Calculations on C7H2NBr2Cl (#11) with r²SCAN+rVV10 yield a cell volume V of 401.2 Å³ and a number of atoms in the cell of 26.

With r²SCAN, we obtain for Rh2Y3Zn3 (#189) a cell volume V (8 atoms) of 162.8 Å³ and a volume per atom of 20.35 Å³.

With r²SCAN+rVV10, we obtain for BiPdSe (#216) a cell volume (12 atoms) of 278.8 Å³.

Calculations on CGe3Ta (#221) with OFR2 yield a unit cell volume (Z = 1) of 76.00 Å³.

With rev-vdW-DF2, we obtain for AsClTe (#12) a cell volume V (Z = 4) of 320.9 Å³ and a volume per atom of 26.74 Å³.

With r²SCAN+rVV10, we obtain for AsFZr (#198) a volume of the unit cell of 213.7 Å³ and a number of atoms in the cell of 12.

Calculations on AgInTe2 (#113) with PBE yield a conventional cell volume of 238.9 Å³, a number of formula units Z of 2 and a volume per atom of 29.86 Å³.

Calculations on In2Al2PAs3 (P3m1) with r²SCAN yield a volume of the conventional unit cell of 199.3 Å³ and a number of atoms in the cell of 8.

Calculations on Cd2P4SiSn (#121) with HSE06 yield a volume of the unit cell (16 atoms) of 371.7 Å³ and a volume per atom of 23.23 Å³.

Calculations on ClLi2NaSe (#107) with SCAN+rVV10 yield a unit cell volume (Z = 2) of 215.6 Å³ and a volume per atom of 21.56 Å³.

Calculations on CCeRh3 (#221) with r²SCAN yield a unit cell volume (5 atoms) of 74.20 Å³.

Calculations on CuIrTi2 (#63) with r²SCAN yield a unit-cell volume of 233.3 Å³ and a number of atoms in the cell of 16.

With PBEsol, we obtain for GaMg3 (#221) a unit cell volume of 80.25 Å³, a number of atoms in the cell of 4 and a volume per atom of 20.06 Å³.

With r²SCAN+rVV10, we obtain for CeCl6HgK (#163) a unit-cell volume of 559.8 Å³, a number of formula units Z of 2 and a volume per atom of 31.10 Å³.

With HSE06, we obtain for Ag12Ga3Sn (P4/mmm) a cell volume (Z = 1) of 284.1 Å³.

Calculations on CoP2 (#58) with r²SCAN+rVV10 yield a unit cell volume (6 atoms) of 77.22 Å³ and a volume per atom of 12.87 Å³.